Calculated properties

Ag₂ZrWO₆ (R3̄, #148) by PET-MAD-S 1.6 (machine-learned potential) => conventional cell volume (hexagonal axes) 369.7 Å³, number of formula units Z 3, volume per atom 12.32 Å³
zinc phosphate (P2₁/c, #14) by r²SCAN => conventional cell volume (Z = 2) 290.4 Å³
ReAu₃Cu (C2/c, #15) by GGA-PBEsol => conventional cell volume 310.9 Å³, number of atoms in the cell 20, volume per atom 15.54 Å³
Zr₃P₂O₃ (Cmcm, #63) by SevenNet-l3i5 (machine-learned potential) => conventional cell volume 569.4 Å³, number of atoms in the cell 32
NaCaMnBr5 (C2/c) by r2SCAN+U+rVV10 => conventional cell volume (Z = 4) 1023 Å³, volume per atom 31.97 Å³
ordered Ta₀.₂₅Nb₀.₇₅P (C2, #5) by GGA-PBEsol => conventional cell volume 248.5 Å³, number of atoms in the cell 16, volume per atom 15.53 Å³
β-germanium telluride by GGA-PBEsol => conventional cell volume 205.0 Å³, number of formula units Z 4, volume per atom 25.62 Å³
Ti2Sn3S6Se4 (P3m1) by rev-vdW-DF2 => conventional cell volume (15 atoms) 342.4 Å³
Y₃MgFe₈ (R3m, #160) by r²SCAN => conventional cell volume (hexagonal axes) 582.5 Å³, number of formula units Z 3
CaFeMo2O8 (Immm) by r2SCAN+U => conventional cell volume 486.0 Å³, number of formula units Z 2
calcium cyanamide (R3̄m, #166) by r²SCAN => conventional cell volume (hexagonal axes) 173.8 Å³, number of formula units Z 3
MgCd5Te6 (Cm) by HSE => conventional cell volume 841.6 Å³, number of formula units Z 2
epsilon-iron by r²SCAN => conventional cell volume 19.73 Å³, number of atoms in the cell 2
MnRuBe₄ (F4̄3m, #216) by r²SCAN => conventional cell volume (Z = 4) 224.4 Å³
Sr₂OTe (P4/nmm, #129) by r²SCAN => conventional cell volume (8 atoms) 218.0 Å³
C₄H₆I₂N₂Zn (Cmcm, #63) by vdW-DF3-opt2 => conventional cell volume 995.5 Å³, number of atoms in the cell 60